Calculated properties

r²SCAN predicts that NpOs2 in Fd-3m has a mean Np Bader volume of 18.1 Å3 and a mean Os Bader volume of 17.9 Å3. r²SCAN predicts that the (111) surface plane of TiFeCuSb in #216 has an E_surf of 0.68 J m-2. HSE06 gives the point defect In(Al) (site 1 of 3) in Hf₂CoAl₈ in #65 (site fraction 1/24) a substitution energy of 0.73 eV. r2SCAN+rVV10 gives Li₂SnSe₃·7H₂O in #2 a H 1s PDOS per atom integrated over occupied states of 0.4, an occupied H 1s band center relative to the valence band maximum of -7.93 eV, a Se 4p PDOS per atom integrated over occupied states of 4.7 and an occupied Se 4p band center relative to the valence band maximum of -1.15 eV.